DFT results

PBEsol+DMFT run on Nb4Ag3 in P6/mmm finished: electronic specific-heat coefficient γ = 19.012 mJ/(mol K²)
r²SCAN, harmonic, at constant volume run on pyrite-type osmium(IV) sulfide (OsS2) in Pa-3 finished: harmonic heat capacity C_V at 298 K (r2SCAN) = 62.1 J/(mol K) [measured: heat capacity = 62.18 J/(mol K) (cubic, 298 K)]
PBEsol+DMFT run on Mn in P63/mmc, (0001) surface, 9.9 Å film finished: electronic specific-heat coefficient γ = 4.153 mJ/(mol K²)
r²SCAN run on NaCl-type strontia (SrO) finished: vibrational entropy at 50 K = 3.6 J/(mol K), vibrational entropy at 100 K = 14.8 J/(mol K), vibrational entropy at 200 K = 37.6 J/(mol K), vibrational entropy at 298 K = 54.4 J/(mol K), vibrational entropy at 600 K = 87.4 J/(mol K), vibrational entropy at 1000 K = 112.4 J/(mol K) [measured: standard entropy = 54.4 J/(mol K) (298 K)]